Calculated properties

PBEsol with the coupling to phonons predicts that Re4Mo3W (space group Pmm2) has a γ of 42.07 mJ/(mol K²).